Q: What does r2SCAN+rVV10 give for (NH<sub>4</sub>)<sub>4</sub>(H<sub>6</sub>TeO<sub>6</sub>)<sub>2</sub>(P<sub>4</sub>O<sub>12</sub>)·2H<sub>2</sub>O (P-1)?
A: The average volume of nitrogen atoms by Bader partitioning is 16.8 Å3, the average volume of hydrogen atoms by Bader partitioning is 2.1 Å3, the average volume of phosphorus atoms by Bader partitioning is 2.9 Å3, the average volume of tellurium atoms by Bader partitioning is 8.4 Å3 and the average volume of oxygen atoms by Bader partitioning is 17.2 Å3.

Task: estimate the r2SCAN+U result for Fe<sub>5</sub>(PO<sub>4</sub>)<sub>4</sub> (P-1).
Answer: average volume of iron atoms by Bader partitioning 9.6 Å3, average volume of phosphorus atoms by Bader partitioning 2.8 Å3 and average volume of oxygen atoms by Bader partitioning 15.1 Å3

Q: What does r2SCAN+rVV10 give for Hg3SbI3 (Pm)?
A: The average volume of mercury atoms by Bader partitioning is 28.7 Å3, the average volume of antimony atoms by Bader partitioning is 30.1 Å3 and the average volume of iodine atoms by Bader partitioning is 48.0 Å3.

Q: What does r2SCAN give for TlZn(SO<sub>4</sub>)Cl (P2<sub>1</sub>/c)?
A: The average volume of thallium atoms by Bader partitioning is 30.7 Å3, the average volume of zinc atoms by Bader partitioning is 11.1 Å3, the average volume of sulfur atoms by Bader partitioning is 3.5 Å3, the average volume of chlorine atoms by Bader partitioning is 31.7 Å3 and the average volume of oxygen atoms by Bader partitioning is 15.8 Å3.